KNi2S3 [R-3m]; r²SCAN; formation enthalpy: -0.71 eV/atom
KFeO2 [P3_221]; r²SCAN+U; mass per unit volume: 3.31 g/cm^3; E_compound − E_competing phases: 36 meV atom⁻¹
NaLiBe2F6 [C2/c]; GGA-PBE; theoretical bandgap: 7.54 eV
NaFe2As2 [I4/mmm]; r²SCAN; volume: 19.5 A^3/atom
CaMg2As2 [P-3m1]; GW (G₀W₀@LDA); theoretical minimum direct energy gap: 2.276 eV
ZrSiP [Pnma], wavelength: 633, thickness: 10; PBEsol, for the best-conducting or the mean polarisation; ħω_p of the lowest plasmon (most conductive polarisation or polarisation average): 18.78 eV
alpha-Ti, 9 GPa; GGA-PBEsol (remark: without LO-TO splitting); highest Γ-point phonon frequency: 235 cm-1
TiCoNi2 [Cmcm]; r²SCAN; mass per unit volume: 8.13 g/cm^3; E_compound − E_competing phases: 28 meV atom⁻¹; cohesive energy: 5.03 eV/atom; density of states at the Fermi level: 0.46 per eV per atom